Sr4MgPd (space group F-43m, no. 216) was studied in DFT (r2SCAN), where its unit cell volume (Z = 16) equals 3661 Å³ and its volume per atom equals 38.14 Å³.
CdAlBiTe (space group R3m) was studied in DFT (r2SCAN), where its volume of the conventional unit cell (hexagonal axes) equals 401.9 Å³, its number of formula units Z equals 3 and its volume per atom equals 33.49 Å³.
Fe6AlGe (space group P-6m2, no. 187) was studied in DFT (r2SCAN), where its cell volume (Z = 1) equals 97.68 Å³.
Within DFT (PBEsol), NaLiSrBr4 (space group Cm) is found to have a volume of the conventional unit cell (14 atoms) of 428.1 Å³.